According to DFT (r2SCAN), ScZr2Zn (Immm, #71) has a Zr–Zn nearest-neighbor distance of 2.82 Å and a Sc–Zn nearest-neighbor distance of 2.94 Å.
At the DFT (r2SCAN) level, TiV2Sb (Ama2, #40) shows a Ti–V nearest-neighbor distance of 2.51 Å, a V–V nearest-neighbor distance of 2.51 Å and a V–Sb nearest-neighbor distance of 2.78 Å.
According to DFT (r2SCAN), Zn2InGa6 (P4/mmm, #123) has a Zn–Zn nearest-neighbor distance of 2.48 Å, a Zn–Ga nearest-neighbor distance of 2.68 Å, a Ga–Ga nearest-neighbor distance of 2.77 Å and a Zn–In nearest-neighbor distance of 3.04 Å.
According to r2SCAN+rVV10, CsRuBr6 (F-43m, #216) has a Ru–Br nearest-neighbor distance of 2.47 Å and a Cs–Br nearest-neighbor distance of 3.68 Å.
According to DFT (r2SCAN), Ta2Nb3Mo2 (C2/m) has a Nb–Mo nearest-neighbor distance of 2.75 Å and a Ta–Mo nearest-neighbor distance of 2.78 Å.
At the DFT (r2SCAN) level, BaTe4O9 (C2/c) shows a Te–O nearest-neighbor distance of 1.83 Å and a Ba–O nearest-neighbor distance of 2.66 Å.
At the DFT (r2SCAN) level, Ce3Pm4SmN8 (R-3m, #166) shows a Ce–N nearest-neighbor distance of 2.51 Å, a Sm–N nearest-neighbor distance of 2.53 Å and a Pm–N nearest-neighbor distance of 2.55 Å.
At the r2SCAN+U level, Bi2FeAlO6 (R3, #146) shows an Al–O nearest-neighbor distance of 1.88 Å, a Fe–O nearest-neighbor distance of 1.95 Å and a Bi–O nearest-neighbor distance of 2.28 Å.
According to DFT (r2SCAN), TaNbO5 (P21/c, #14) has a Ta–O nearest-neighbor distance of 1.83 Å and a Nb–O nearest-neighbor distance of 1.88 Å.
According to DFT (r2SCAN), orthorhombic neptunium has a Np–Np nearest-neighbor distance of 2.45 Å.
According to DFT (r2SCAN), Pr2GeO4(CN2) (P-1, #2) has a C–N nearest-neighbor distance of 1.22 Å, a Ge–O nearest-neighbor distance of 1.71 Å and a Pr–O nearest-neighbor distance of 2.33 Å.
At the DFT (r2SCAN) level, Ca5CuZn4 (P4/mmm, #123) shows a Ca–Cu nearest-neighbor distance of 3.10 Å and a Ca–Zn nearest-neighbor distance of 3.15 Å.
At the r2SCAN+rVV10 level, CeThSe2 (I41/amd, #141) shows a Th–Se nearest-neighbor distance of 2.97 Å and a Ce–Se nearest-neighbor distance of 2.98 Å.
According to r2SCAN+rVV10, KRuHCl6 (P-1, #2) has a H–Cl nearest-neighbor distance of 1.56 Å, a Ru–Cl nearest-neighbor distance of 2.30 Å and a K–Cl nearest-neighbor distance of 3.33 Å.
At the DFT (r2SCAN) level, Y4AsP2Se (P2/m, #10) shows an Y–P nearest-neighbor distance of 2.80 Å, an Y–As nearest-neighbor distance of 2.89 Å and an Y–Se nearest-neighbor distance of 2.93 Å.
According to DFT (r2SCAN), Sc5Cu4Au (P4/mmm, #123) has a Sc–Cu nearest-neighbor distance of 2.81 Å and a Sc–Au nearest-neighbor distance of 2.91 Å.
At the DFT (r2SCAN) level, Ti11Ni4 (P42/mnm, #136) shows a Ti–Ti nearest-neighbor distance of 2.38 Å and a Ti–Ni nearest-neighbor distance of 2.49 Å.
At the DFT (r2SCAN) level, Mn6FeCo5 (Immm, #71) shows a Mn–Co nearest-neighbor distance of 2.46 Å and a Mn–Fe nearest-neighbor distance of 2.52 Å.
According to DFT (r2SCAN), Fe3Si (Fm-3m) has a Fe–Fe nearest-neighbor distance of 2.43 Å and a Fe–Si nearest-neighbor distance of 2.43 Å.
According to DFT (r2SCAN), ZrTiMn11 (Cm, #8) has a Mn–Mn nearest-neighbor distance of 2.47 Å, a Ti–Mn nearest-neighbor distance of 2.53 Å and a Zr–Mn nearest-neighbor distance of 2.99 Å.
According to r2SCAN+rVV10, Rb2LiPS4 (P-1, #2) has a P–S nearest-neighbor distance of 2.03 Å, a Li–S nearest-neighbor distance of 2.40 Å and a Rb–S nearest-neighbor distance of 3.23 Å.
According to r2SCAN+rVV10, C4H6O2S2 (P-1) has a H–O nearest-neighbor distance of 1.01 Å, a C–H nearest-neighbor distance of 1.09 Å, a C–O nearest-neighbor distance of 1.23 Å and a C–S nearest-neighbor distance of 1.81 Å.
According to DFT (r2SCAN), ZrNi3 (R-3m, #166) has a Ni–Ni nearest-neighbor distance of 2.44 Å and a Zr–Ni nearest-neighbor distance of 2.63 Å.
According to DFT (r2SCAN), Na2BiInO4 (P2/m, #10) has an In–O nearest-neighbor distance of 2.21 Å, a Bi–O nearest-neighbor distance of 2.38 Å and a Na–O nearest-neighbor distance of 2.42 Å.